{"compound": "ytterbium aluminium garnet (Yb3Al5O12)", "method": "r2SCAN shifted to the HSE06 gap", "long-wavelength limit of the optical refractive index n∞": 1.73, "electronic contribution to the dielectric constant": 3.01, "refractive index n (λ = 589 nm)": 1.75, "νd": 74, "energy at which direct absorption first reaches 1 per micrometre [eV]": 5.05, "calculated absorption threshold measured from the band-gap energy [eV]": 0.00, "measured": "refractive index = 1.83 (garnet, at 1060 nm)"}
{"compound": "KNaAmTaO5", "space_group": "#129", "method": "r2SCAN shifted to the HSE06 gap", "long-wavelength limit of the optical refractive index n∞": 1.81, "electronic contribution to the dielectric constant": 3.28, "refractive index n (λ = 589 nm)": 1.84, "optical birefringence (λ → ∞)": 0.019, "refractive-index anisotropy at 589 nm": 0.024, "νd": 48}
{"compound": "FrBH4", "space_group": "#216", "method": "r2SCAN shifted to the HSE06 gap", "long-wavelength limit of the optical refractive index n∞": 1.55, "electronic contribution to the dielectric constant": 2.39, "refractive index n (λ = 589 nm)": 1.56, "νd": 50, "energy at which direct absorption first reaches 1 per micrometre [eV]": 6.88, "calculated absorption threshold measured from the band-gap energy [eV]": 0.09}
{"compound": "PbMg3(CO3)4", "space_group": "#155", "method": "r2SCAN shifted to the HSE06 gap", "long-wavelength limit of the optical refractive index n∞": 1.73, "electronic contribution to the dielectric constant": 3.01, "refractive index n (λ = 589 nm)": 1.76, "optical birefringence (λ → ∞)": 0.182, "refractive-index anisotropy at 589 nm": 0.193, "νd": 48}
{"compound": "Ca2CoTaO6", "space_group": "#11", "method": "r2SCAN+U shifted to the HSE06 gap", "long-wavelength limit of the optical refractive index n∞": 2.18, "electronic contribution to the dielectric constant": 4.75, "refractive index n (λ = 589 nm)": 2.29, "optical birefringence (λ → ∞)": 0.172, "refractive-index anisotropy at 589 nm": 0.265, "νd": 12}
{"compound": "C14H12N2S4", "space_group": "#14", "method": "r2SCAN+rVV10 shifted to the HSE06 gap", "long-wavelength limit of the optical refractive index n∞": 1.89, "electronic contribution to the dielectric constant": 3.59, "refractive index n (λ = 589 nm)": 1.95, "optical birefringence (λ → ∞)": 0.293, "refractive-index anisotropy at 589 nm": 0.345, "νd": 20}
{"compound": "Sr2GeS4", "space_group": "#11", "method": "r2SCAN+rVV10 shifted to the HSE06 gap", "long-wavelength limit of the optical refractive index n∞": 2.19, "electronic contribution to the dielectric constant": 4.81, "refractive index n (λ = 589 nm)": 2.28, "optical birefringence (λ → ∞)": 0.044, "refractive-index anisotropy at 589 nm": 0.043, "νd": 20}
{"compound": "Hg3VO2F6", "space_group": "#12", "method": "r2SCAN+U+rVV10 shifted to the HSE06 gap", "long-wavelength limit of the optical refractive index n∞": 1.91, "electronic contribution to the dielectric constant": 3.66, "refractive index n (λ = 589 nm)": 1.97, "optical birefringence (λ → ∞)": 0.239, "refractive-index anisotropy at 589 nm": 0.275, "energy at which direct absorption first reaches 1 per micrometre [eV]": 2.87}
{"compound": "ScNpCl6", "space_group": "C2/m", "method": "r2SCAN+rVV10 shifted to the HSE06 gap", "long-wavelength limit of the optical refractive index n∞": 1.86, "electronic contribution to the dielectric constant": 3.46, "refractive index n (λ = 589 nm)": 1.92, "optical birefringence (λ → ∞)": 0.129, "refractive-index anisotropy at 589 nm": 0.177, "νd": 16}
{"compound": "BaPtF", "space_group": "#166", "method": "r2SCAN shifted to the HSE06 gap+SOC", "long-wavelength limit of the optical refractive index n∞": 3.16, "electronic contribution to the dielectric constant": 9.97, "refractive index n (λ = 589 nm)": 3.31, "optical birefringence (λ → ∞)": 1.255, "refractive-index anisotropy at 589 nm": 1.307, "energy at which direct absorption first reaches 1 per micrometre [eV]": 1.39}
{"compound": "C15H18NOP", "space_group": "#4", "method": "r2SCAN+rVV10 shifted to the HSE06 gap", "long-wavelength limit of the optical refractive index n∞": 1.78, "electronic contribution to the dielectric constant": 3.16, "refractive index n (λ = 589 nm)": 1.83, "optical birefringence (λ → ∞)": 0.102, "refractive-index anisotropy at 589 nm": 0.116, "νd": 21}
{"compound": "C12H14O4S", "space_group": "#4", "method": "r2SCAN+rVV10 shifted to the HSE06 gap", "long-wavelength limit of the optical refractive index n∞": 1.70, "electronic contribution to the dielectric constant": 2.90, "refractive index n (λ = 589 nm)": 1.73, "optical birefringence (λ → ∞)": 0.146, "refractive-index anisotropy at 589 nm": 0.161, "νd": 32}